According to PBE, FeIr6Au (P4/mmm) has a conventional cell volume of 116.9 Å³ and a number of formula units Z of 1.
According to r2SCAN+D4, BiAsSe3 (C2/m) has a unit cell volume of 544.6 Å³, a number of atoms in the cell of 20 and a volume per atom of 27.23 Å³.
At the r2SCAN+rVV10 level, GdNiGa4 (Cmcm) shows a unit cell volume (24 atoms) of 402.2 Å³.
According to PET-OMAD-S (machine-learned potential), Tl2SbBi (P-4m2) has a unit cell volume (4 atoms) of 152.8 Å³.
According to r2SCANh, Hg2WO4 (C2/c) has a unit cell volume of 456.7 Å³, a number of formula units Z of 4 and a volume per atom of 16.31 Å³.
According to SevenNet-l3i5 (machine-learned potential), Rb2PdTe2 (Immm) has a unit-cell volume (Z = 2) of 364.5 Å³ and a volume per atom of 36.45 Å³.
According to PBE+D3(BJ), cubic LaAlO3 (Pm-3m) has a unit cell volume of 54.58 Å³, a number of atoms in the cell of 5 and a volume per atom of 10.92 Å³.
At the r²SCAN level, fully lithiated graphite (LiC6) shows a cell volume (7 atoms) of 58.88 Å³ and a volume per atom of 8.412 Å³.
According to LDA, GeSeSO8 (Cm) has a unit cell volume (22 atoms) of 280.6 Å³.
At the r²SCAN level, TaSi3C4 (Amm2) shows a unit cell volume of 182.1 Å³ and a number of formula units Z of 2.
At the BEEF-vdW level, NaHSe (P21/m) shows a unit cell volume of 121.0 Å³ and a number of atoms in the cell of 6.
At the r²SCAN level, C49 TiSi2 (Cmcm) shows a cell volume (Z = 4) of 169.9 Å³.